Simulation summary

Eliashberg theory (on r2SCAN's linear response, with PBEsol's spin-orbit correction) gives NaCl-type protactinium monocarbide (spin-orbit: if heavy) a T<sub>c</sub> (iso. Eliashberg, r2SCAN, incl. any SOC correction) of 5.4 K, an anisotropic Eliashberg T<sub>c</sub> (r2SCAN, with any spin-orbit correction) of 7.2 K, an electron-phonon coupling constant of 0.63, a logarithmic average phonon frequency ω<sub>log</sub> of 27.8 meV, a r2SCAN electronic specific heat coefficient γ, including any spin-orbit correction of 5.75 mJ/(mol K²) and a clean-limit London penetration depth (r2SCAN, with any spin-orbit correction) of 46 nm.